Calculated properties

Cs2InI5 (space group I4mm) was studied in r²SCAN+rVV10, where its ab-plane hole mass equals 1.4 m₀ and its m$_h$* (∥ c) equals 3.1 m₀. Within r²SCAN+rVV10, PbHSe (space group P2$_1$/c) is found to have an average partial charge on lead by Bader partitioning of 0.93 e, an average partial charge on hydrogen by Bader partitioning of -0.01 e and an average partial charge on selenium by Bader partitioning of -0.92 e. ZrSnSe$_2$Te$_2$ (space group C2/m) was studied in optB88-vdW (remark: without LO-TO splitting), where its ω$_{max}$(Γ) equals 206 cm⁻¹. Tb$_3$Tl$_5$ (space group Cmcm) was studied in DFT-r2SCAN, where its unscreened Drude plasma frequency ħω_p equals 3.20 eV, its smallest principal Drude plasma energy ħω_p equals 3.03 eV, its lowest volume plasmon energy E$_p$ equals 11.28 eV, its Q$_{LSP}$ (−ε′/ε″) at 633 nm equals 0.25, its opaque-surface solar absorptance α$_{sol}$ equals 38 % and its visible light transmittance of a 10 nm film equals 22 %.